When amorphous 90.5La2O3–9.5ZrO2 (mol%) is calculated with r2SCAN+rVV10 (remark: a learned potential made the glass), the isochoric specific heat capacity from harmonic phonons at 100 K is 0.177 J/(g K), the isochoric specific heat capacity from harmonic phonons at 150 K is 0.246 J/(g K), the isochoric specific heat capacity from harmonic phonons at 200 K is 0.291 J/(g K), the isochoric specific heat capacity from harmonic phonons at 250 K is 0.319 J/(g K), the isochoric specific heat capacity from harmonic phonons at 300 K is 0.337 J/(g K) and the isochoric specific heat capacity from harmonic phonons at 400 K is 0.358 J/(g K).
When C10H12N4O2SZn (P-1) is calculated with r2SCAN+rVV10, the energy separation between the two highest valence bands is 0.07 eV.
We ran DFT-r2SCAN on the Nb4B3C2(110) surface (Cmcm, orthorhombic) (terminated by Nb over Nb and C) and found that its surface energy γ is 3.42 J m⁻².
We ran HSEsol on RhSbS (Pmn21, orthorhombic) and found that its computed smallest valence-to-conduction band gap at the same k-point is 1.466 eV.
When Ga on Ge's site in MgGa2GeN4 (I-42m) is calculated with r2SCAN with HSE06 band edges (remark: further charges may be stable), the ZPL energy for electron capture by the 0 charge state is 2.61 eV, the reorganisation energy λ for electron capture by a centre of charge 0 is 0.48 eV, the mean phonon energy ħω for electron capture at q = 0 is 61 meV, the lower bound on the Huang–Rhys factor S for electron capture in charge state 0 is 7.9, the classical barrier height Eb for radiationless electron capture at defect charge 0 is 2.35 eV and the emission maximum assuming radiative electron capture by a center of charge 0 is 2.13 eV.
We ran HSE06 with spin–orbit coupling on BaAlSiH (P3m1, trigonal) and found that its intrinsic conductivity normalised by the relaxation time τ at 600 K is 0.00013 ×10¹⁸ per Ω m s and its intrinsic conductivity normalised by the relaxation time τ at 900 K is 0.011 ×10¹⁸ per Ω m s.
We ran r2SCAN with HSE06 band edges on a Li atom occupying a Sr lattice site (LiSr) in tetragonal SrZrO3 (in the growth that favours it most) (remark: further charges may be stable; The perfect crystal gains by a distortion that a defect or a carrier set off in another calculation, so it is probably unstable at 0 K, and these numbers are for the undistorted form) and found that its formation energy with the Fermi level at midgap is 0.45 eV.
When IrPtSn2 (P-3m1) is calculated with DFT-r2SCAN, the plasma frequency is 7.04 eV, the RMS Fermi velocity is 10.1 ×10⁵ m/s, the λ × ρ0 is 10.2 ×10⁻¹⁶ Ω m², the smallest principal plasma frequency is 5.52 eV, the highest plasma frequency ωp in any direction is 7.69 eV and the ρλ along the most favorable axis is 8.77 ×10⁻¹⁶ Ω m².
When L12 ZrPt3 (Pm-3m, cubic) is calculated with PBEsol with spin–orbit coupling, the superconducting Tc (mu* = 0.10) is 0.00 K and the superconducting Tc (mu* = 0.16) is 0.00 K.
We ran DFT-PBEsol on CsPbBr3 (Cmcm, orthorhombic) (+2% uniaxial strain along [100]) and found that its E_strained − E_unstrained is 0.921 meV/atom and its longitudinal stress in uniaxial tension (+) or compression (−) is 0.405 GPa.
We ran DFT-r2SCAN on LaPdAsO (P4/nmm, tetragonal) and found that its average Bader charge of La is 2.01 e, its average Bader charge of Pd is -0.26 e, its average Bader charge of As is -0.39 e and its average Bader charge of O is -1.36 e.
When VCr2MgB4 (Pmmm) is calculated with PBEsol+DMFT, the largest persistent d-electron local moment in the paramagnet is 0.311 μ_B, the largest instantaneous d-shell moment m_inst is 1.953 μ_B and the mass enhancement m*/m is 1.314.
We ran DFT-r2SCAN on Ti2Mn2AlGa3 (I4mm) and found that its electronic density of states near the Fermi level (within about 0.4 eV) is 0.605 states/eV per atom, its degree of spin polarisation around EF is -20.30 % and its maximum local spin moment is 3.476 μ_B.
We ran DFT-PBEsol on ZrTa2Nb3 (P4/mmm) and found that its computed electronic band gap is 0.00 eV.
We ran DFT-r2SCAN on the (110) surface of Ti2Ni2GeSi (Pmc21) (9.7 Å film) and found that its electronic density of states near the Fermi level (within about 0.2 eV) is 0.789 states/eV per atom.
We ran DFT-r2SCAN on SrSc2F8 (C2/m, monoclinic) and found that its frequency ω of the strongest infrared-active mode is 315 cm⁻¹, its intensity of the strongest infrared line is 1047 km/mol, its IR intensity summed over all modes is 4185 km/mol and its highest polar longitudinal optical phonon frequency is 574 cm⁻¹.
We ran r2SCAN+rVV10 on CuTaNbS4 (P3m1, trigonal) and found that its principal component of the electric field gradient at the copper site is -4.07 ×10²¹ V/m², its EFG asymmetry parameter η at the Cu site is 0.00, its magnitude of e²qQ/h at the Cu site is 21.7 MHz, its position of the highest-frequency peak in the copper NQR spectrum is 10.8 MHz, its principal component of the electric field gradient at the tantalum site is -10.8 ×10²¹ V/m² and its EFG asymmetry parameter η at the Ta site is 0.00.
When CaPt5Si2 (Immm) is calculated with DFT-r2SCAN, the 450 nm reflectance is 53 %, the 550 nm reflectance is 52 %, the 633 nm reflectance is 55 % and the 650 nm reflectance is 55 %.
When La2Rh3GeSi4 (P-4m2, tetragonal) is calculated with DFT-r2SCAN, the volume-specific absorption cross-section σ_abs/V of a small sphere in H₂O (400–700 nm) is 17 μm²/μm³ and the volume-specific absorption cross-section σ_abs/V of a small sphere in H₂O (700–1350 nm) is 5.8 μm²/μm³.
When CoAu2Al2 (I4/mmm, tetragonal) (on the lattice of CoCu2Al2) is calculated with DFT-PBEsol, the magnetic moment is 0.28 μB per atom.
We ran r2SCAN+rVV10 on SrLaBi (I4/mmm, tetragonal) and found that its magnetic moment is 0.22 μB per atom.
When La4CoSi (P-1, triclinic) is calculated with DFT-r2SCAN, the logarithmic derivative of the magnetic moment with respect to volume is 2.18 and the incompressibility K is 36.3 GPa.
When YNi12B6 (Cmc21, orthorhombic) is calculated with DFT-r2SCAN, the plasma frequency is 2.45 eV, the RMS Fermi velocity is 2.21 ×10⁵ m/s, the λ × ρ0 is 20.3 ×10⁻¹⁶ Ω m², the smallest principal plasma frequency is 1.49 eV, the highest plasma frequency ωp in any direction is 3.17 eV and the ρλ along the most favorable axis is 13.7 ×10⁻¹⁶ Ω m².
We ran r2SCAN with spin–orbit coupling on hole-type charge carriers in Sr2P4O12·6H2O (P-1, triclinic) (remark: The holes are so heavy that they may hop rather than move in bands, which the calculation assumes) and found that its max. power factor/τ (T = 300 K) is 3.5 ×10¹⁰ W/(m K² s), its max. power factor/τ (T = 600 K) is 3.9 ×10¹⁰ W/(m K² s) and its max. power factor/τ (T = 900 K) is 4.0 ×10¹⁰ W/(m K² s).